Hf$_2$TiVN [P4/mmm, #123], on the lattice of Hf2TiTaN | PBEsol | density of states within about 0.2 eV of the Fermi level: 0.901 states/eV per atom | largest spin moment on one atom: 0.000 μB | Drude plasma energy (mean over directions): 3.845 eV | Drude plasma energy (in the basal plane): 3.831 eV | Drude plasma energy (along c): 3.872 eV | resistivity times mean free path, ρλ (mean over directions): 11.23 10⁻¹⁶ Ω m²